Within r2SCAN shifted to the HSE06 gap, CsSmMo₂O₈ [P-3m1] (remark: 4f levels left out) is found to have a direct-transition absorption onset at α = 1 × 10⁴ cm⁻¹ of 5.64 eV, a theoretical onset–gap separation (E_onset − E_gap) of 0.08 eV, a direct-transition absorption onset at α = 10 × 10⁴ cm⁻¹ of 5.78 eV, an α at 589 nm (direct transitions only) of 0.00 per μm and an ideal solar cell efficiency for a 0.5 μm thick absorber with direct absorption only of 0.0 %.
MnGaIO₆ [P-31c] was studied in r2SCAN shifted to the HSE06 gap, where its direct-transition absorption onset at α = 1 × 10⁴ cm⁻¹ equals 3.24 eV, its theoretical onset–gap separation (E_onset − E_gap) equals 0.33 eV, its direct-transition absorption onset at α = 10 × 10⁴ cm⁻¹ equals 3.87 eV, its α at 589 nm (direct transitions only) equals 0.00 per μm and its ideal solar cell efficiency for a 0.5 μm thick absorber with direct absorption only equals 2.9 %.
KInVCl₆ [P-31c] was studied in r2SCAN+U+rVV10 shifted to the HSE06 gap, where its direct-transition absorption onset at α = 1 × 10⁴ cm⁻¹ equals 3.15 eV, its theoretical onset–gap separation (E_onset − E_gap) equals 0.18 eV, its direct-transition absorption onset at α = 10 × 10⁴ cm⁻¹ equals 3.28 eV, its α at 589 nm (direct transitions only) equals 0.00 per μm and its ideal solar cell efficiency for a 0.5 μm thick absorber with direct absorption only equals 2.2 %.
C16H12Cl2N4Zn [P-1] was studied in r2SCAN+rVV10 shifted to the HSE06 gap, where its direct-transition absorption onset at α = 1 × 10⁴ cm⁻¹ equals 3.12 eV, its theoretical onset–gap separation (E_onset − E_gap) equals 0.04 eV, its direct-transition absorption onset at α = 10 × 10⁴ cm⁻¹ equals 3.57 eV, its α at 589 nm (direct transitions only) equals 0.00 per μm and its ideal solar cell efficiency for a 0.5 μm thick absorber with direct absorption only equals 3.2 %.
Within r2SCAN+rVV10 shifted to the HSE06 gap, LiClO4·3H2O [P63mc] is found to have a direct-transition absorption onset at α = 1 × 10⁴ cm⁻¹ of 8.07 eV, a theoretical onset–gap separation (E_onset − E_gap) of 0.32 eV, a direct-transition absorption onset at α = 10 × 10⁴ cm⁻¹ of 9.33 eV, an α at 589 nm (direct transitions only) of 0.00 per μm and an ideal solar cell efficiency for a 0.5 μm thick absorber with direct absorption only of 0.0 %.
Within r2SCAN+rVV10 shifted to the HSE06 gap, KCdAsBr6 [P312] is found to have a direct-transition absorption onset at α = 1 × 10⁴ cm⁻¹ of 3.81 eV, a theoretical onset–gap separation (E_onset − E_gap) of 0.01 eV, a direct-transition absorption onset at α = 10 × 10⁴ cm⁻¹ of 3.90 eV, an α at 589 nm (direct transitions only) of 0.00 per μm and an ideal solar cell efficiency for a 0.5 μm thick absorber with direct absorption only of 0.2 %.
litidionite (KNaCuSi₄O₁₀) was studied in r2SCAN shifted to the HSE06 gap, where its direct-transition absorption onset at α = 1 × 10⁴ cm⁻¹ equals 5.08 eV, its theoretical onset–gap separation (E_onset − E_gap) equals 0.57 eV, its direct-transition absorption onset at α = 10 × 10⁴ cm⁻¹ equals 6.58 eV, its α at 589 nm (direct transitions only) equals 0.00 per μm and its ideal solar cell efficiency for a 0.5 μm thick absorber with direct absorption only equals 0.0 %.
Am(OH)₃ [P6₃/m] was studied in r2SCAN shifted to the HSE06 gap, where its direct-transition absorption onset at α = 1 × 10⁴ cm⁻¹ equals 3.33 eV, its theoretical onset–gap separation (E_onset − E_gap) equals 0.00 eV, its direct-transition absorption onset at α = 10 × 10⁴ cm⁻¹ equals 3.36 eV, its α at 589 nm (direct transitions only) equals 0.00 per μm and its ideal solar cell efficiency for a 0.5 μm thick absorber with direct absorption only equals 1.7 %.
Within r2SCAN shifted to the HSE06 gap, Ba₃LaNb₃O₁₂ [R3m] is found to have a direct-transition absorption onset at α = 1 × 10⁴ cm⁻¹ of 4.53 eV, a theoretical onset–gap separation (E_onset − E_gap) of 0.29 eV, a direct-transition absorption onset at α = 10 × 10⁴ cm⁻¹ of 4.67 eV, an α at 589 nm (direct transitions only) of 0.00 per μm and an ideal solar cell efficiency for a 0.5 μm thick absorber with direct absorption only of 0.0 %.
Mn₂Br₃F [C2/m] was studied in r2SCAN+U+rVV10 shifted to the HSE06 gap, where its direct-transition absorption onset at α = 1 × 10⁴ cm⁻¹ equals 4.92 eV, its theoretical onset–gap separation (E_onset − E_gap) equals 0.56 eV, its direct-transition absorption onset at α = 10 × 10⁴ cm⁻¹ equals 5.54 eV, its α at 589 nm (direct transitions only) equals 0.00 per μm and its ideal solar cell efficiency for a 0.5 μm thick absorber with direct absorption only equals 0.0 %.
Ba₃MgGe₂O₈ [P-3] was studied in r2SCAN shifted to the HSE06 gap, where its direct-transition absorption onset at α = 1 × 10⁴ cm⁻¹ equals 5.95 eV, its theoretical onset–gap separation (E_onset − E_gap) equals 0.22 eV, its direct-transition absorption onset at α = 10 × 10⁴ cm⁻¹ equals 6.67 eV, its α at 589 nm (direct transitions only) equals 0.00 per μm and its ideal solar cell efficiency for a 0.5 μm thick absorber with direct absorption only equals 0.0 %.
Within r2SCAN+rVV10 shifted to the HSE06 gap, C10H14FN5O5 [P21] is found to have a direct-transition absorption onset at α = 1 × 10⁴ cm⁻¹ of 4.85 eV, a theoretical onset–gap separation (E_onset − E_gap) of 0.00 eV, a direct-transition absorption onset at α = 10 × 10⁴ cm⁻¹ of 4.85 eV, an α at 589 nm (direct transitions only) of 0.00 per μm and an ideal solar cell efficiency for a 0.5 μm thick absorber with direct absorption only of 0.0 %.